Simulation summary

Q: What does r²SCAN+rVV10 give for C12H12N10NiO4S2 (P-1, No. 2)?
A: The E above hull is 210 meV atom⁻¹, the cohesion energy is 4.88 eV/atom and the mass density is 1.80 g/cc.

Q: What does r²SCAN+U give for Na2CrTi3(PO4)6 (P1)?
A: The E above hull is 11 meV atom⁻¹ and the mass density is 2.98 g/cc.

Q: What does r²SCAN give for LaAu5S4 (P-1, No. 2)?
A: The E above hull is 89 meV atom⁻¹, the cohesion energy is 3.91 eV/atom, the mass density is 8.85 g/cc and the ΔE_f with SOC is -0.610 eV/atom.

Task: estimate the r²SCAN+rVV10 result for C6H6N2O8U (Pc, No. 7).
Answer: E above hull 168 meV atom⁻¹, cohesion energy 5.34 eV/atom, mass density 3.31 g/cc and ΔE_f with SOC -1.050 eV/atom

Task: estimate the r²SCAN+rVV10 result for LiSc2I6 (P-1).
Answer: E above hull 17 meV atom⁻¹, cohesion energy 3.47 eV/atom, mass density 4.60 g/cc and ΔE_f with SOC -1.363 eV/atom

Task: estimate the r²SCAN+rVV10 result for Cs4(SH)2Se (I4/mmm, No. 139).
Answer: E above hull 29 meV atom⁻¹, cohesion energy 2.91 eV/atom and mass density 3.74 g/cc

Q: What does r²SCAN+rVV10 give for C26H30N8O6S2 (P-1)?
A: The E above hull is 179 meV atom⁻¹, the cohesion energy is 4.85 eV/atom and the mass density is 1.52 g/cc.

Task: estimate the r²SCAN+rVV10 result for CsAgTe (P-6m2, No. 187).
Answer: E above hull 0.0 meV atom⁻¹, cohesion energy 2.92 eV/atom, mass density 5.57 g/cc and ΔE_f with SOC -0.766 eV/atom

Q: What does r²SCAN give for Y2PdO4 (Pbca)?
A: The E above hull is 16 meV atom⁻¹, the cohesion energy is 6.31 eV/atom and the mass density is 6.30 g/cc.

Task: estimate the r²SCAN+rVV10 result for C14H9ClF2O2S (P-1, No. 2).
Answer: E above hull 309 meV atom⁻¹, cohesion energy 5.09 eV/atom and mass density 1.64 g/cc

Q: What does r²SCAN+rVV10 give for ReTcS4 (P-1)?
A: The E above hull is 0.0 meV atom⁻¹, the cohesion energy is 5.21 eV/atom, the mass density is 6.23 g/cc and the ΔE_f with SOC is -0.698 eV/atom.

Q: What does r²SCAN+rVV10 give for C6H5N3OS (P21, No. 4)?
A: The E above hull is 270 meV atom⁻¹, the cohesion energy is 4.95 eV/atom and the mass density is 1.73 g/cc.